Calculated properties

sulvanite Cu3VS4 in P-43m, Cl on the S site (Cl_S) / r2SCAN with HSE06 band edges / unpaired electrons (charge +1): 0.00 / unpaired electrons (charge 0): 1 / unpaired electrons (charge -1): 2
MgV2(PO4)2 in C2/c / HSE06 hybrid DFT / computed least direct gap: 3.19 eV
Hf3Al5 in Pmmm / OFR2 / density of states within about 0.2 eV of the Fermi level: 0.474 states/eV per atom
GaAl2As3 in Cc, Si on the Ga site (Si_Ga), in the growth limit that most favours this defect / r2SCAN with HSE06 band edges (remark: further charges may be stable) / formation energy with Fermi level in mid gap: 0.46 eV
BaInIrO6 in P312 / r2SCAN meta-GGA / mean Bader charge (Ba): 1.71 e / mean Bader charge (In): 1.97 e / mean Bader charge (Ir): 2.43 e / mean Bader charge (O): -1.02 e
Al7P4Sb3 in R3m / PET-OMAD-S (machine-learned potential) / lowest optical phonon at the zone centre (negative if imaginary): 33.96 cm⁻¹
HfFe2Al10 in Cmcm / r2SCAN meta-GGA / states at the Fermi level per eV per atom of its element (Hf 5d): 0.70 / states at the Fermi level per eV per atom of its element (Fe 3d): 0.45 / states at the Fermi level per eV per atom of its element (Al 3p): 0.097
full-Heusler Co2FeSi(111) surface, terminated by a half-occupied layer of Fe, with Co beneath / r2SCAN meta-GGA / moment within spheres of topmost atoms (Fe): 3.08 μB / moment within spheres of topmost atoms (Co): 1.42 μB
MoS2 in P6_3/mmc, mobile holes (h⁺) / r2SCAN + SOC / Seebeck coefficient at 900 K (doping 1e+18 per cm³): 623 μV/K / Seebeck coefficient at 900 K (doping 1e+19 per cm³): 435 μV/K / Seebeck coefficient at 900 K (doping 1e+20 per cm³): 244 μV/K
EuY17Ga5SiO36 in Cm / HSE06 hybrid DFT / computed band gap: 1.28 eV
CsRb2HgF5 in I4/mcm / r2SCAN meta-GGA / electrons per atom (filled shells, Cs 5p): 5.9 / band centre from the valence band top (filled shells, Cs 5p): -6.27 eV / electrons per atom (filled shells, Rb 4p): 6.0 / band centre from the valence band top (filled shells, Rb 4p): -8.09 eV / electrons per atom (filled shells, Hg 5d): 9.9 / band centre from the valence band top (filled shells, Hg 5d): -4.97 eV
Zr2RhAl3 in P6_3/mmc / r2SCAN meta-GGA / states at the Fermi level per eV per atom of its element (Zr 4d): 1.03 / states at the Fermi level per eV per atom of its element (Rh 4d): 0.64 / states at the Fermi level per eV per atom of its element (Al 3p): 0.19
Sc2YGaN4 in R3m / vdW-DF3-opt1 / hole mass (harmonic mean over directions): 0.683 m_e
wurtzite ZnS in P63mc, interstitial H / r2SCAN with HSE06 band edges / emission width at 300 K (electron capture at charge 0): 0.56 eV
La2Pt3ZnP4 in P-4m2 / r2SCAN meta-GGA / computed band gap: 0.00 eV
BaPdCl5 in Immm / HSE06 hybrid DFT / computed band gap: 1.07 eV
FeTaO4 in C2/m / r2SCAN+U / bulk modulus: 188 GPa
Mg2TiZn6 in P6/mmm / r2SCAN meta-GGA / resistivity times mean free path along worst axis: 16.2 ×10⁻¹⁶ Ω m² / spin polarisation of current: -4 %
Co4Ni3 in P6_3/m / r2SCAN meta-GGA (remark: metallic, and in good metals electrons carry most of the heat) / bulk over shear modulus: 2.22 / longitudinal sound speed: 6.23 km/s / transverse sound speed: 3.31 km/s / mean sound speed: 3.70 km/s / Debye temperature: 501 K / minimum lattice thermal conductivity: 1.5 W/(m K)
ZrTaS4 in C2/m / r2SCAN+rVV10 / plasma frequency: 3.42 eV / rms Fermi velocity: 5.14 ×10⁵ m/s / resistivity times mean free path: 22.2 ×10⁻¹⁶ Ω m² / lowest plasma frequency: 1.09 eV / highest plasma frequency: 4.40 eV / resistivity times mean free path along best axis: 14.1 ×10⁻¹⁶ Ω m²
Sc2NiPt9 in P4/mmm / r2SCAN meta-GGA / elastic constant (C11): 312 GPa / elastic constant (C12): 181 GPa / elastic constant (C13): 177 GPa / elastic constant (C33): 315 GPa / elastic constant (C44): 106 GPa / elastic constant (C66): 116 GPa
C5H6CoO4 in P2/c / r2SCAN+rVV10 / mean spins with what they induce (Co): 3 μB
Ag2Ga2Te3Se in C2, mobile holes (h⁺) / r2SCAN + SOC (remark: The undoped crystal's own electrons and holes change the coefficient by 10 μV/K or more up to 10¹⁸ per cm³ at 900 K, and the second set's often at heavier doping and lower temperature too. Those values hang on the gap, and on giving electrons and holes the same relaxation time. r2SCAN usually makes a gap too narrow. HSE06 gives these bands a gap of 1.11 eV) / Seebeck coefficient at 300 K (doping 1e+18 per cm³): 377 μV/K / Seebeck coefficient at 300 K (doping 1e+19 per cm³): 203 μV/K / Seebeck coefficient at 300 K (doping 1e+20 per cm³): 99 μV/K / Seebeck coefficient at 300 K (doping 1e+21 per cm³): 38 μV/K
Sc3AlC3 in Pnma / r2SCAN meta-GGA / energy above hull: 22 meV/atom / cohesive energy: 6.10 eV/atom / density: 3.68 g/cm³
ScRu5Ga4 in P4/mmm / r2SCAN meta-GGA / field gradient Vzz (Sc): -0.20 ×10²¹ V/m² / field gradient's asymmetry (Sc): 0.00 / quadrupole coupling size (Sc): 1.08 MHz / highest NQR line (Sc): 0.231 MHz
Co3Pt2 in P-3m1, keeping the Co3Ni2 lattice / BEEF-vdW / density of states within about 0.2 eV of the Fermi level: 0.793 states/eV per atom / spin polarisation near the Fermi level: -23.60 % / largest spin moment on one atom: 1.638 μB
Ba4CmIr3O12 in C2/m / r2SCAN meta-GGA / largest spin moment within a sphere: 6.10 μB
TlCeP2Se6 in P2_1/c / r2SCAN+rVV10 / nearest neighbours (P–Se): 2.16 Å / nearest neighbours (Ce–Se): 3.07 Å / nearest neighbours (Tl–Se): 3.28 Å
Sc2ZrCo in Imm2 / r2SCAN meta-GGA / states at the Fermi level per eV per atom of its element (Sc 3d): 0.66 / states at the Fermi level per eV per atom of its element (Zr 4d): 0.83 / states at the Fermi level per eV per atom of its element (Co 3d): 0.28
Pd6CuAg2 in Fmmm / r2SCAN meta-GGA / absorption of a small sphere in water (400 to 700 nm): 20 μm²/μm³ / absorption of a small sphere in water (700 to 1350 nm): 4.1 μm²/μm³
SrRhSi in P4/nmm / r2SCAN+rVV10 / field gradient Vzz (Si): 0.62 ×10²¹ V/m² / field gradient's asymmetry (Si): 0.00
amorphous 46Bi2O3–54PbO (mol%) / r2SCAN+rVV10 (remark: a learned potential made the glass; this method failed its lab check; its conductivities tend to be low) / Allen-Feldman thermal conductivity at 300 K: 0.388 W/(m K) / thermal diffusivity at 300 K: 0.213 mm²/s